Simulation summary

[r²SCAN] K2ReF6 (space group P-3m1, No. 164): cell volume V = 134.1 Å³, number of atoms in the cell = 9
[HSE06+D3] Sr2SeBr2 (space group C2/m, No. 12): conventional cell volume (10 atoms) = 347.1 Å³, volume per atom = 34.71 Å³
[r2SCAN+U] Sr2V2O5 (space group Pnma, No. 62): conventional cell volume (Z = 4) = 491.4 Å³
[PBEsol] MoAl5 (space group P6322, No. 182): unit cell volume = 181.5 Å³, number of atoms in the cell = 12, volume per atom = 15.13 Å³
[r²SCAN] VZn2Ge (space group P4/mmm, No. 123) (remark: doubtful): cell volume (4 atoms) = 57.41 Å³
[r²SCAN] RbGeBi (space group P63mc): unit cell volume (Z = 2) = 218.0 Å³
[PBE+D3] Cs2SnGeBr3Cl3 (space group Pmmm, No. 47): conventional cell volume = 348.7 Å³, number of formula units Z = 1
[r²SCAN] AcAlGe (space group Imma): volume of the unit cell (Z = 4) = 318.5 Å³
[r2SCAN+rVV10] Ti6RuGa2 (space group P-62m, No. 189): volume of the unit cell (9 atoms) = 145.4 Å³
[PBEsol] Cu2Sb (space group P4/nmm): volume of the conventional unit cell (6 atoms) = 94.86 Å³, volume per atom = 15.81 Å³
[r²SCAN] YCuAg3Zn2 (space group Fmm2): volume of the unit cell = 480.2 Å³, number of formula units Z = 4
[r²SCAN] Rh3CuAl2 (space group P4/mmm, No. 123): unit cell volume = 78.19 Å³, number of atoms in the cell = 6
[r2SCAN+D4] In2GaAlAs2P2 (space group Pmm2, No. 25): volume of the conventional unit cell = 191.2 Å³, number of formula units Z = 1
[r²SCAN] Fe2NiPd (space group Cmmm, No. 65): unit cell volume (Z = 2) = 100.2 Å³
[r2SCAN+U] GeV2O4 (space group Fd-3m, No. 227): unit cell volume (Z = 8) = 598.6 Å³, volume per atom = 10.69 Å³
[SG4] AgAl3 (space group Pmmm, No. 47): cell volume = 65.26 Å³, number of atoms in the cell = 4
[PBEsol] Hg2SeTe (space group P-4m2, No. 115): volume of the conventional unit cell = 127.0 Å³, number of atoms in the cell = 4, volume per atom = 31.74 Å³
[r²SCAN] Ta2Mn3Fe (space group Amm2, No. 38): volume of the unit cell (24 atoms) = 327.4 Å³, volume per atom = 13.64 Å³
[r2SCAN+SOC] Ti2Mo2N3 (space group I4/mmm, No. 139): cell volume = 149.5 Å³, number of formula units Z = 2, volume per atom = 10.68 Å³
[r²SCAN] Mg2GaAlO5 (space group Ima2, No. 46): cell volume (Z = 4) = 355.7 Å³, volume per atom = 9.880 Å³
[r²SCAN] In4AlGaAs2Sb4 (space group C222, No. 21): cell volume V (Z = 2) = 591.2 Å³
[PBEsol] BaZrTi2O7 (space group C2): unit-cell volume (Z = 2) = 333.0 Å³
[PBEsol] Al4GaAs5 (space group I-4, No. 82): unit cell volume (20 atoms) = 457.8 Å³
[PET-OMat (a learned potential that was trained on PBE), at its own relaxed structure and not DFT's] ZnBr2 (space group I41/acd, No. 142): volume of the conventional unit cell = 3537 Å³, number of formula units Z = 32
[PBEsol] VFe (space group Imma): conventional cell volume = 91.63 Å³, number of formula units Z = 4
[r2SCAN+U] Sr8Fe8O23 (space group I4/mmm, No. 139): volume of the conventional unit cell = 920.4 Å³, number of atoms in the cell = 78
[PBEsol] Ti4C3N (space group Pm-3m): unit cell volume = 77.80 Å³, number of atoms in the cell = 8
[PW91] rock-salt GeSe: cell volume V (8 atoms) = 180.9 Å³, volume per atom = 22.61 Å³
[r2SCANh] LiVS2 (space group P-3m1, No. 164): cell volume V = 63.92 Å³, number of formula units Z = 1
[r2SCAN+rVV10] Ba4Nd4Cd4HF (space group I-4, No. 82): cell volume V = 899.9 Å³, number of atoms in the cell = 28
[PBEsol] η2-AlCu (space group C2/m): unit cell volume = 273.0 Å³, number of atoms in the cell = 20
[r²SCAN] NaLa(NH2)4 (space group Cc, No. 9): volume of the conventional unit cell = 587.4 Å³, number of atoms in the cell = 56